Compound & Space group & Functional & Result \\
\hline
AsNaSr & No. 189 & HSE06 & net magnetization 0.00 μ_B/atom \\
AlAu$_{2}$InPd$_{2}$Ti$_{2}$ & No. 115 & r2SCAN & ε′(633 nm) 3.8; ε$_{2}$ at 633 nm 12 \\
AgBaBr$_{4}$Rb & No. 11 & HSE06 & calculated minimum direct band gap 4.11 eV; calculated band-gap energy (incl. SOC) 4.06 eV \\
KPb2Cl5 & P21/c & r²SCAN shifted to the HSE06 gap with spin–orbit coupling & long-wavelength refractive index 2.06; optical permittivity ε$_{opt}$ 4.24; refractive index at 589 nm 2.14; birefringence in the long-wavelength limit 0.019; 589 nm birefringence 0.020; Abbe number V$_{d}$ 18 \\